At the r2SCAN+rVV10 level, KLiPtBr6 (P312) shows an energy above hull of 69 meV/atom, a cohesive energy of 2.95 eV/atom, a density of 4.36 g/cm³ and a formation energy with spin-orbit coupling of -0.997 eV/atom.
According to r2SCAN+rVV10, Mg3(TeO3)2Br2 (C2/m) has an energy above hull of 10 meV/atom, a cohesive energy of 4.26 eV/atom, a density of 4.21 g/cm³ and a formation energy with spin-orbit coupling of -1.899 eV/atom.
At the r2SCAN+U level, MgCrSi2O6 (C2/c) shows an energy above hull of 43 meV/atom and a density of 3.48 g/cm³.
According to r2SCAN+rVV10, RbSnCl2F (P21/m) has an energy above hull of 0.0 meV/atom, a cohesive energy of 3.61 eV/atom, a density of 3.85 g/cm³ and a formation energy with spin-orbit coupling of -2.046 eV/atom.
According to r2SCAN+rVV10, C6H9ClCuN2O4 (P-1) has an energy above hull of 181 meV/atom, a cohesive energy of 4.59 eV/atom and a density of 2.11 g/cm³.
According to DFT (r2SCAN), CaLaGaO4 (Pnma) has an energy above hull of 0.0 meV/atom, a cohesive energy of 5.94 eV/atom and a density of 4.80 g/cm³.
At the r2SCAN+rVV10 level, Cs5GeAs3 (Pnma) shows an energy above hull of 0.0 meV/atom, a cohesive energy of 2.51 eV/atom and a density of 4.62 g/cm³.
According to DFT (r2SCAN), Ca2InSbO6 (P2_1/c) has an energy above hull of 0.0 meV/atom, a cohesive energy of 5.06 eV/atom, a density of 5.49 g/cm³ and a formation energy with spin-orbit coupling of -2.435 eV/atom.
According to r2SCAN+rVV10, C9H14BrN (P2_1) has an energy above hull of 99 meV/atom, a cohesive energy of 4.51 eV/atom and a density of 1.51 g/cm³.
According to r2SCAN+rVV10, HgC4N2H4Br2 (Imma) has an energy above hull of 300 meV/atom, a cohesive energy of 4.17 eV/atom, a density of 4.01 g/cm³ and a formation energy with spin-orbit coupling of -0.054 eV/atom.
At the r2SCAN+rVV10 level, BaYAgS3 (C2/m) shows an energy above hull of 17 meV/atom, a cohesive energy of 5.07 eV/atom and a density of 4.88 g/cm³.
Measurements on GeAs2Te4 (trigonal, R-3m) find a density of 6.26 g/cm³ (X-ray density). According to r2SCAN+rVV10, GeAs2Te4 (Pnma) has an energy above hull of 29 meV/atom, a cohesive energy of 2.88 eV/atom, a density of 5.95 g/cm³ and a formation energy with spin-orbit coupling of 0.008 eV/atom.
At the r2SCAN+rVV10 level, BaYbI4 (P2/m) shows an energy above hull of 74 meV/atom, a cohesive energy of 3.56 eV/atom, a density of 4.98 g/cm³ and a formation energy with spin-orbit coupling of -1.809 eV/atom.
According to DFT (r2SCAN), CrNpO4(OH)2 (P-1) has an energy above hull of 98 meV/atom, a cohesive energy of 5.02 eV/atom, a density of 6.14 g/cm³ and a formation energy with spin-orbit coupling of -2.093 eV/atom.
According to DFT (r2SCAN), ferroelastic K1.5Na0.5SeO4 has an energy above hull of 0.0 meV/atom, a cohesive energy of 3.78 eV/atom and a density of 3.19 g/cm³.
According to r2SCAN+U, RaLaCo2O5 (C2/m) (remark: One compound that might be among its lowest competing phases, Ra8Co7O21 (structure by analogy, space group Fdd2, with 72 atoms in its primitive cell), went uncalculated, so the energy above the hull may be too low) has an energy above hull of 0.0 meV/atom.
According to DFT (r2SCAN), RbAu(N3)4 (C2/c) has an energy above hull of 565 meV/atom, a cohesive energy of 3.91 eV/atom, a density of 3.31 g/cm³ and a formation energy with spin-orbit coupling of 0.487 eV/atom.
According to r2SCAN+rVV10, ordered K2NaSb0.5As0.5 (P-6m2) has an energy above hull of 7 meV/atom, a cohesive energy of 2.02 eV/atom, a density of 2.42 g/cm³ and a formation energy with spin-orbit coupling of -0.542 eV/atom.
At the r2SCAN+U level, K4U3O10 (Cmmm) shows an energy above hull of 20 meV/atom and a density of 6.02 g/cm³.
According to r2SCAN+rVV10, BaScTe3 (C2/m) has an energy above hull of 137 meV/atom, a cohesive energy of 4.25 eV/atom, a density of 5.17 g/cm³ and a formation energy with spin-orbit coupling of -1.452 eV/atom.
According to r2SCAN+U, Li4Ni3SnO8 (C2/m) has an energy above hull of 23 meV/atom, a density of 5.15 g/cm³ and a formation energy with spin-orbit coupling of -1.686 eV/atom.
At the r2SCAN+U level, GdTi2O5 (Pbam) shows an energy above hull of 0.0 meV/atom and a density of 5.77 g/cm³.
In experiments on FeP4 (monoclinic, P21/c), the density is 4.13 g/cm³ (298 K, X-ray density). According to DFT (r2SCAN), beta-FeP4 (C2/c) has an energy above hull of 0.0 meV/atom, a cohesive energy of 3.99 eV/atom and a density of 4.12 g/cm³.
According to r2SCAN+rVV10, C16H12CdN2O8 (P2/c) has an energy above hull of 219 meV/atom, a cohesive energy of 5.18 eV/atom and a density of 1.92 g/cm³.